Calculated properties

With r2SCAN+rVV10, we obtain for CH₇CuN₉ (C2/c, #15) an E_form of 0.00 eV per atom. With DFT (r2SCAN), we obtain for Zr₂Au₃Al₄ (Cmce, #64) an Im ε_inter at ħω = 0.5 eV of 58, an Im ε_inter at ħω = 0.75 eV of 43, an Im ε_inter at ħω = 1 eV of 35, an Im ε_inter at ħω = 1.25 eV of 27, an Im ε_inter at ħω = 1.5 eV of 27 and an Im ε_inter at ħω = 2 eV of 17. Calculations on the (010) surface of CdIn4Sb4S (Imm2) with DFT (r2SCAN) yield a surface energy γ of 0.37 J/m^2. With r2SCAN+rVV10, we obtain for Cs₂BaNp₂S₇ (I4/mmm, #139) a maximum local spin magnetic moment μ_spin within a sphere of 2.26 μ_B. Calculations on Gd(NO3)(OH)2 (P21) with r2SCAN+rVV10 yield an energy above hull (E_hull) of 0.0 meV atom⁻¹, a cohesive energy E_c of 4.77 eV per atom and a density of 4.77 g/cc. Calculations on Sc₆Co₂Ge (Immm, #71) with DFT (r2SCAN) yield an electron population outside the atomic regions per formula unit of 0.39. With r2SCAN with HSE06 band edges, we obtain for Pd₃P on top of InAlAs₂(001) (remark: this method failed its lab check) a φ_Bn of 0.55 eV and a φ_Bp of 0.81 eV. With DFT (r2SCAN), we obtain for MgMnSc₄S₈ (R3m, #160) a Mg-site V_zz of 0.31 ×10²¹ V/m², a η_Q(Mg) of 0.00, a Mg NQCC (absolute value) of 1.48 MHz, a highest Mg NQR frequency of 0.445 MHz, a Mn-site V_zz of -0.067 ×10²¹ V/m² and a η_Q(Mn) of 0.00. With DFT (r2SCAN), we obtain for Y₂PdGe (Amm2, #38) a plasma frequency of 2.86 eV, an rms electron group velocity at E_F of 4.27 ×10⁵ m/s, a figure of merit ρ_0λ of 27.2 ×10⁻¹⁶ Ω m², a ħω_p,min of 1.49 eV, a maximum plasma energy ħω_p of 3.92 eV and a ρ_0λ along the best axis of 15.4 ×10⁻¹⁶ Ω m². Calculations on free holes in HoAl₃(BO₃)₄ (holmium aluminum borate) (R32, #155) with r2SCAN+SOC (remark: The holes are so heavy that they may hop rather than move in bands, which the calculation assumes) yield a Seebeck coefficient α for a doping density of 1e+18/cm³ at 900 K of 963 μV/K, a Seebeck coefficient α for a doping density of 1e+19/cm³ at 900 K of 765 μV/K, a Seebeck coefficient α for a doping density of 1e+20/cm³ at 900 K of 567 μV/K and a Seebeck coefficient α for a doping density of 1e+21/cm³ at 900 K of 371 μV/K. With hybrid DFT (HSE06), we obtain for a (100) slab of La₂Rh₂In (P4/mbm, #127) (film thickness 3.8 Å) (remark: doubtful: it includes the strain energy of another functional's geometry) a surface energy γ of 0.96 J/m^2. Calculations on CdThMo₃O₁₂ (P6₃/m, #176) with DFT (r2SCAN) yield an elastic shear modulus of 29.1 GPa, a tensile modulus of 69.3 GPa, a Poisson ratio of 0.19, a density of 5.14 g/cc, an inverse volume compressibility of 34.2 GPa and a universal anisotropy index A^U of 0.41. With hybrid DFT (HSE06), we obtain for W substituting for Ge (site 1 of 2) in Ge (P43212) (1 in 48) a calculated max. energy gap near E_F of 0.781 eV, a calculated ε(lowest unoccupied) − ε(highest occupied) of 0.781 eV, a total spin magnetic moment of the cell of 2 μ_B and a largest local spin magnetic moment μ_spin of 1.399 μ_B. Calculations on RbAl(SO₄)₂ (rubidium aluminum sulfate) (C2/m, #12) with DFT (r2SCAN) yield a calculated minimum direct band gap of 6.59 eV. With DFT (r2SCAN), we obtain for a (103) slab of Ta₃Nb₂ (I4/mmm, #139) a surface energy γ of 2.55 J/m^2. With r2SCAN with HSE06 band edges, we obtain for S on N's site in Zr3O3N2 (Cmcm) (in the growth that favours it most) an E_f(q = -1, E_F = E_VBM) of 6.94 eV, an E_f(q = -2, E_F = E_VBM) of 11.17 eV and an E_f(q = -3, E_F = E_VBM) of 14.25 eV. Calculations on conduction electrons in GeSb₄S₇ (P2₁/m, #11) with HSE06+SOC yield a Seebeck coefficient α for a doping density of 1e+18/cm³ at 900 K of -585 μV/K, a Seebeck coefficient α for a doping density of 1e+19/cm³ at 900 K of -387 μV/K, a Seebeck coefficient α for a doping density of 1e+20/cm³ at 900 K of -196 μV/K and a Seebeck coefficient α for a doping density of 1e+21/cm³ at 900 K of -65 μV/K. With DFT (r2SCAN), we obtain for W3Mo (P2/m) an elastic tensor component C44 of 152 GPa, an elastic tensor component C55 of 161 GPa, an elastic tensor component C66 of 161 GPa, an elastic tensor component C15 of -0.3 GPa, an elastic tensor component C25 of 16.4 GPa and an elastic tensor component C35 of -15.4 GPa. With DFT (r2SCAN), we obtain for CsK₂ZnH₅ (I4/mcm, #140) a volume of 19.2 Å3/atom. Calculations on pyrite-type germanium dioxide with hybrid DFT (HSE06) yield a calculated E_g of 3.18 eV. As measured, GeO2 (rutile, P42/mnm) has a band gap of 4.6 eV. With DFT (r2SCAN), we obtain for the neutral N interstitial (Nᵢ) in Ti₂NbZn (I4/mmm, #139) (supercell size: 36 atoms) an electronic density of states near the Fermi level (within about 0.4 eV) of 0.896 states/eV per atom. With DFT (r2SCAN), we obtain for Sr2Cu7Al12 (P-3) a d_NN(Cu–Al) of 2.47 angstrom and a d_NN(Sr–Cu) of 3.18 angstrom. Calculations on MgZnSi₂As₄ (I4̄, #82) with DFT (r2SCAN) yield a position of the strongest infrared absorption band of 392 cm-1, a highest infrared intensity among the vibrational modes of 802 km/mol, a summed IR intensity ΣI_IR of 2050 km/mol and a highest LO frequency of the IR-active modes of 408 cm-1. Calculations on scheelite calcium tungstate with DFT (r2SCAN) yield a highest LO frequency of the IR-active modes of 903 cm-1.